Calculations on Ca₂InNbO₆ (P2₁/c) with DFT (r2SCAN) yield an optical dielectric constant calculated with r2SCAN of 4.39. With DFT (r2SCAN), we obtain for Cs2Hg3Se4 (Ibam) an optical dielectric constant calculated with r2SCAN of 5.65.